First-principles data

- calcite-type ScBO<sub>3</sub> (#167): r²SCAN0 (remark: without LO-TO splitting) ω<sub>max</sub>(Γ) 1278 cm^-1
- K (100) (Im-3m) on a PbS (100) (Fm-3m) substrate: r²SCAN+rVV10 closest atomic contact across the interface 3.06 Å
- YMgZn (#194): r²SCAN plasma energy 4.44 eV, RMS Fermi velocity 5.48 ×10⁵ m/s, electrical resistivity times electron MFP 14.4 ×10⁻¹⁶ Ω m², minimum plasma frequency 4.17 eV, ħω_p (max) 4.94 eV, resistivity scaling figure of merit ρλ for the best axis 12.1 ×10⁻¹⁶ Ω m²
- TlH<sub>2</sub>PO<sub>4</sub> (#14), conduction electrons: HSE06+SOC Seebeck coefficient (1e+18 cm⁻³ doping, 600 K) -646 uV/K, Seebeck coefficient (1e+19 cm⁻³ doping, 600 K) -448 uV/K, Seebeck coefficient (1e+20 cm⁻³ doping, 600 K) -250 uV/K, Seebeck coefficient (1e+21 cm⁻³ doping, 600 K) -76 uV/K
- GaRuO4 (P21/c): r²SCAN main component V<sub>zz</sub> of the EFG tensor at Ga 2.38 ×10²¹ V/m², electric field gradient asymmetry η at the gallium nucleus 0.34, absolute value of eQV_zz/h at the gallium nucleus 9.85 MHz, position of the highest-frequency peak in the gallium NQR spectrum 5.02 MHz, main component V<sub>zz</sub> of the EFG tensor at Ru -5.68 ×10²¹ V/m², electric field gradient asymmetry η at the ruthenium nucleus 0.75
- HfZr<sub>4</sub>Zn<sub>3</sub> (#123), tungsten substitutional on zirconium (W<sub>Zr</sub>) (next to 4 Hf, 4 Zn and 4 Zr), 1 out of 16: DFT-LDA DOS within ~0.4 eV of E<sub>F</sub> 0.822 states/eV per atom
- NbV<sub>3</sub>O<sub>8</sub> (#51): r²SCAN+U rigidity modulus 96 GPa, modulus of elasticity 249 GPa
- RbBaMoF<sub>6</sub> (#163): r²SCAN+U main component V<sub>zz</sub> of the EFG tensor at F 6.86 ×10²¹ V/m², electric field gradient asymmetry η at the fluorine nucleus 0.17
- wurtzite AlSb: rSCAN theoretical smallest direct gap 1.381 eV [experiment: AlSb (F-43m): smallest direct gap = 2.22 eV (single crystal, 300 K, p-type, electroreflectance)]
- BaP<sub>3</sub> (#12), arsenic substitutional on phosphorus (As<sub>P</sub>) (3-fold site), 1 out of 24: MACE-MPA-0 (machine-learned potential) substitution energy E<sub>sub</sub> 0.3 eV
- FrScTe<sub>2</sub> (#194): r²SCAN crystallographic density D<sub>x</sub> 5.861 g/cc, mean NN distance 3.196 Å, lattice parameter a 4.364 Å, lattice parameter c 17.98 Å, average of the 3 shortest interatomic distances from the Te site 2.979 Å
- Cd4B6O13 (I-43m): r²SCAN crystallographic density D<sub>x</sub> 5.04 g/cc, ΔE vs. competing phases 24 meV atom⁻¹, E<sub>coh</sub> per atom 5.56 eV/atom
- Ni<sub>2</sub>Pt<sub>3</sub> (#166): r²SCAN total DOS at the Fermi energy calculated with SOC 0.51 per eV per atom, cohesive energy per atom with spin-orbit coupling (SOC) 5.03 eV/atom
- Fe2Ge4SeTe5 (C2/m): SevenNet-0 (machine-learned potential) shear modulus (VRH average) 28.48 GPa, E<sub>Hill</sub> 72.67 GPa, Poisson's ratio from the Hill-averaged bulk and shear moduli 0.276, longitudinal acoustic velocity (polycrystalline average) 3.687 km/s, S-wave velocity of the polycrystalline material 2.052 km/s, θ<sub>D</sub> from the mean sound velocity 239.6 K
- Sc3Hf5N8 (R-3m): r²SCAN formation energy -2.1 eV/atom
- In<sub>2</sub>S<sub>3</sub> (#12): r²SCAN 46 component of the elastic stiffness tensor in Voigt notation 6.5 GPa
- LiSr<sub>2</sub>NH<sub>2</sub> (#62): r²SCAN shifted to the HSE06 gap theoretical onset–gap separation (E<sub>onset</sub> − E<sub>gap</sub>) 0.19 eV, direct absorption edge (α = 10 μm⁻¹) 2.80 eV, optical absorption coefficient for vertical transitions at a wavelength of 589 nm 0.00 per μm, ideal PCE at 0.5 μm absorber thickness (direct transitions only) 10.7 %
- yavapaiite-type SrGeP<sub>2</sub>O<sub>8</sub> (#12): GGA-PBEsol θ<sub>D</sub> from the mean sound velocity 537.4 K
- Bi2CmO4At (P4/mmm): r²SCAN main component V<sub>zz</sub> of the EFG tensor at Bi -17.5 ×10²¹ V/m², electric field gradient asymmetry η at the bismuth nucleus 0.00, absolute value of eQV_zz/h at the bismuth nucleus 178 MHz, position of the highest-frequency peak in the bismuth NQR spectrum 29.7 MHz, main component V<sub>zz</sub> of the EFG tensor at O 7.05 ×10²¹ V/m², electric field gradient asymmetry η at the oxygen nucleus 0.79
- ZrS (001) (P4/nmm) on a BaS (100) (Fm-3m) substrate: r²SCAN+rVV10 (remark: this method failed a lab check: work of separation) separation work 0.443 J/m²
- Cr (Im-3m): r²SCAN formation energy 0.0 eV/atom
- Ca<sub>2</sub>AgGe<sub>2</sub> (#127): r²SCAN λ at the reflectance dip 410 nm, R at the reflectance dip 36 %
- RbPtO<sub>6</sub>I (#163): r²SCAN crystallographic density D<sub>x</sub> 5.599 g/cc, mean NN distance 2.026 Å, lattice parameter a 5.193 Å, lattice parameter c 12.79 Å
- Fr<sub>2</sub>AgBi (#63): r²SCAN+rVV10 splitting of the top two valence bands 0.09 eV
- NiAs-type AlP (P63/mmc), (10-10) surface, ending in half a plane of Al over P: r²SCAN shift of the outer Al atoms toward the vacuum, relative to the slab midplane -0.83 Å
- MnRuRhAl (#216): r²SCAN N_3d(E<sub>F</sub>) of Mn in states/(eV·Mn atom) 0.45, N_4d(E<sub>F</sub>) of Ru in states/(eV·Ru atom) 0.77, N_4d(E<sub>F</sub>) of Rh in states/(eV·Rh atom) 0.43, N_3p(E<sub>F</sub>) of Al in states/(eV·Al atom) 0.11
- AcInOS<sub>2</sub> (#129): r²SCAN formation energy -2.1 eV/atom
- LaRu2Si (Cmcm): r²SCAN formation energy -0.6 eV/atom
- Ti<sub>3</sub>AsTe<sub>3</sub> (#176): r²SCAN+rVV10 11 component of the elastic stiffness tensor in Voigt notation 86.9 GPa, 12 component of the elastic stiffness tensor in Voigt notation 35.3 GPa, 13 component of the elastic stiffness tensor in Voigt notation 29.1 GPa, 33 component of the elastic stiffness tensor in Voigt notation 113 GPa, 44 component of the elastic stiffness tensor in Voigt notation 48.8 GPa
- Ba<sub>2</sub>Fe<sub>3</sub>O<sub>8</sub> (#2): r²SCAN+U and HSE06 strongest IR peak position 500 cm^-1, infrared intensity I<sub>IR</sub> of the strongest IR-active phonon 2854 km/mol, sum of IR intensities 12380 km/mol, highest longitudinal-optic (LO) polar mode frequency 723 cm^-1
- Nd(NO<sub>3</sub>)(SO<sub>4</sub>)·3H<sub>2</sub>O (#11): r²SCAN+rVV10 (remark: 4f levels left out) E_above_hull 0.0 meV atom⁻¹, crystallographic density D<sub>x</sub> 3.14 g/cc
- La6C2O2N (C2/m): r²SCAN N_5d(E<sub>F</sub>) of La in states/(eV·La atom) 0.49, N_4f(E<sub>F</sub>) of La in states/(eV·La atom) 0.049, N_2p(E<sub>F</sub>) of C in states/(eV·C atom) 0.080, N_2p(E<sub>F</sub>) of O in states/(eV·O atom) 0.030, N_2p(E<sub>F</sub>) of N in states/(eV·N atom) 0.035